First-principles data

tetragonal ZnCu6Ni (P4/mmm) | DFT-PBEsol | conventional cell volume (Z = 1) 91.38 Å³
orthorhombic B3Al4As6Sb (Imm2) | DFT-PBEsol | conventional cell volume (Z = 2) 542.4 Å³
triclinic C18H4F10N2O (P1) | r²SCAN+rVV10 | conventional cell volume (Z = 1) 385.0 Å³
tetragonal AgSrF4 (I4/mcm) | SevenNet-l3i5 (machine-learned potential) | conventional cell volume (24 atoms) 386.1 Å³
trigonal PtAg (P3m1) | EAM (force field) | conventional cell volume 63.06 Å³ | number of atoms in the cell 4
orthorhombic perovskite SZO (Pnma) | DFT-r2SCAN | conventional cell volume (20 atoms) 277.7 Å³
orthorhombic Ni2CoSc6 (Immm) | DFT-r2SCAN | conventional cell volume (36 atoms) 673.9 Å³
orthorhombic Hf2N2Se (Immm) | DFT (LDA) | conventional cell volume (Z = 2) 167.8 Å³
orthorhombic Mg2Cd3STe4 (Imm2) | DFT-PBEsol | conventional cell volume 634.9 Å³ | number of atoms in the cell 20
rhombohedral Al4AgCo2Ir (R-3m) | DFT-HSE06 (remark: doubtful: the cells may be in different spin or electronic states, so their differences needn't come from the stated change) | conventional cell volume (hexagonal axes) 311.2 Å³ | number of formula units Z 3 | volume per atom 12.97 Å³
tetragonal Sn (tin) (I41/amd) | DFT-r2SCAN | conventional cell volume (8 atoms) 226.9 Å³
tetragonal CdLi2SiSe4 (I-4) | HSEsol | conventional cell volume 377.9 Å³ | number of formula units Z 2
orthorhombic RuNa2ONCl5 (Pmn21) | r²SCAN+rVV10 | conventional cell volume (20 atoms) 432.4 Å³
HfSn2Te6 (C2/m) | rev-vdW-DF2 | conventional cell volume 562.1 Å³ | number of atoms in the cell 18 | volume per atom 31.23 Å³
orthorhombic Ni3SrLi3N3 (Pmm2) | r²SCAN+rVV10 | conventional cell volume 131.3 Å³ | number of atoms in the cell 10 | volume per atom 13.13 Å³
cubic Mg2Sb (Fm-3m) | DFT-PBE | conventional cell volume 333.6 Å³ | number of formula units Z 4
Rb2Ag2SeTe (P-6m2) | N12 | conventional cell volume (6 atoms) 193.1 Å³
cristobalite-type boron phosphate | r²SCAN+rVV10 | conventional cell volume (Z = 2) 123.6 Å³
LiScPt (P21/m) | DFT-PBEsol | conventional cell volume 99.70 Å³ | number of formula units Z 2
orthorhombic Al2InAs3 (Imm2) | MACE-MPA-0+D3(BJ) (machine-learned potential) | conventional cell volume 293.3 Å³ | number of atoms in the cell 12
L12 PdFe3 (Pm-3m) | MACE-MPA-0 (machine-learned potential) | conventional cell volume 51.97 Å³ | number of formula units Z 1
NbMnSi (P-62m) | DFT-r2SCAN | conventional cell volume 129.2 Å³ | number of formula units Z 3 | volume per atom 14.36 Å³
cubic Ru7Ti (Fm-3m) | DFT-PBEsol | conventional cell volume (Z = 4) 433.5 Å³
monoclinic CuPAsN (C2) | PET-MAD-S 1.6 (machine-learned potential) | conventional cell volume 234.4 Å³ | number of formula units Z 4
C36H30O6 (P-1) | rVV10 (remark: doubtful: the cell isn't fully relaxed) | conventional cell volume (Z = 1) 665.5 Å³ | volume per atom 9.243 Å³
trigonal NiCo2Si6 (P-3m1) | PET-OMat-S (machine-learned potential) | conventional cell volume (9 atoms) 116.0 Å³ | volume per atom 12.89 Å³
W3SnS4Se4 (Pmm2) | vdW-DF-cx | conventional cell volume (Z = 1) 250.3 Å³
orthorhombic Ti2CoCsO6 (Immm) | r²SCAN+rVV10 | conventional cell volume (Z = 4) 557.6 Å³
orthorhombic Bi2CuO4 (copper bismuthate) (Pbam) | r²SCAN+rVV10 | conventional cell volume (28 atoms) 451.1 Å³
HfIrGe (Pnma) | DFT-r2SCAN | conventional cell volume 197.2 Å³ | number of atoms in the cell 12
hexagonal In2NP (P-6m2) | r²SCAN+D3(BJ) | conventional cell volume (4 atoms) 98.86 Å³
orthorhombic Au4Li (Immm) | DFT-r2SCAN | conventional cell volume (10 atoms) 168.3 Å³ | volume per atom 16.83 Å³